Q: What does r²SCAN give for beta-mercuric chromate?
A: The Fröhlich polaron coupling constant α_e of conduction-band electrons is 3.40, the large electron polaron binding energy is 145.1 meV, the Fröhlich hole–LO-phonon coupling constant α is 2.92, the hole Fröhlich polaron binding energy E_pol is 119.6 meV, the mean longitudinal optical phonon energy ħω_LO is 39 meV and the ε_∞ (polaron model input) is 4.67.

Task: estimate the r²SCAN+rVV10 result for indium(III) bromide (space group R-3c).
Answer: Fröhlich polaron coupling constant α_e of conduction-band electrons 2.22, large electron polaron binding energy 39.3 meV, hole Fröhlich polaron binding energy E_pol 93.8 meV, mean longitudinal optical phonon energy ħω_LO 17 meV and static dielectric constant used in the polaron calculation 14.4

Task: estimate the r²SCAN+rVV10 result for CsYTe2 (space group R-3m).
Answer: Fröhlich polaron coupling constant α_e of conduction-band electrons 1.93, large electron polaron binding energy 38.7 meV, mean longitudinal optical phonon energy ħω_LO 20 meV and static dielectric constant used in the polaron calculation 11.4

Task: estimate the r²SCAN result for RhGaO3 (space group R-3).
Answer: Fröhlich polaron coupling constant α_e of conduction-band electrons 1.03, large electron polaron binding energy 69.0 meV, Fröhlich hole–LO-phonon coupling constant α 2.62, hole Fröhlich polaron binding energy E_pol 179.9 meV, mean longitudinal optical phonon energy ħω_LO 66 meV and ε_∞ (polaron model input) 6.71

Task: estimate the r²SCAN+rVV10 result for KGeBrF2 (space group P21/m).
Answer: Fröhlich polaron coupling constant α_e of conduction-band electrons 5.45, large electron polaron binding energy 166.9 meV, Fröhlich hole–LO-phonon coupling constant α 6.43, mean longitudinal optical phonon energy ħω_LO 28 meV and static dielectric constant used in the polaron calculation 6.8

Q: What does r²SCAN+rVV10 give for Cu3CsS2 (space group P-3m1)?
A: The Fröhlich polaron coupling constant α_e of conduction-band electrons is 1.13, the large electron polaron binding energy is 16.2 meV, the Fröhlich hole–LO-phonon coupling constant α is 1.48, the hole Fröhlich polaron binding energy E_pol is 21.0 meV, the static dielectric constant used in the polaron calculation is 6.4 and the mean longitudinal optical phonon energy ħω_LO is 14 meV.

Task: estimate the GGA-PBEsol result for CaNaP (space group Pmc2_1).
Answer: Fröhlich polaron coupling constant α_e of conduction-band electrons 1.19, large electron polaron binding energy 38.6 meV, Fröhlich hole–LO-phonon coupling constant α 1.60, hole Fröhlich polaron binding energy E_pol 52.2 meV, ε_∞ (polaron model input) 7.66 and static dielectric constant used in the polaron calculation 17.3

Q: What does r²SCAN give for BeLiP (space group P4/nmm)?
A: The Fröhlich polaron coupling constant α_e of conduction-band electrons is 0.64, the large electron polaron binding energy is 34.5 meV, the Fröhlich hole–LO-phonon coupling constant α is 0.79, the hole Fröhlich polaron binding energy E_pol is 42.9 meV, the mean longitudinal optical phonon energy ħω_LO is 54 meV and the ε_∞ (polaron model input) is 7.49.

Task: estimate the r²SCAN result for KCuSe (space group P63/mmc).
Answer: Fröhlich polaron coupling constant α_e of conduction-band electrons 0.50, large electron polaron binding energy 11.3 meV, Fröhlich hole–LO-phonon coupling constant α 0.98, hole Fröhlich polaron binding energy E_pol 22.1 meV, mean longitudinal optical phonon energy ħω_LO 22 meV and ε_∞ (polaron model input) 6.56

Q: What does r²SCAN+rVV10 give for SnHg2Se4 (space group I-4)?
A: The Fröhlich polaron coupling constant α_e of conduction-band electrons is 0.39, the large electron polaron binding energy is 6.0 meV, the Fröhlich hole–LO-phonon coupling constant α is 0.97 and the hole Fröhlich polaron binding energy E_pol is 15.2 meV.

Q: What does r²SCAN+rVV10 give for TiPd2Te2 (space group I-42d)?
A: The Fröhlich polaron coupling constant α_e of conduction-band electrons is 0.10, the large electron polaron binding energy is 2.8 meV, the electron large-polaron effective mass is 0.607 mₑ, the Fröhlich hole–LO-phonon coupling constant α is 0.12, the hole Fröhlich polaron binding energy E_pol is 3.4 meV and the large-polaron mass m_pol (holes) is 1.036 mₑ.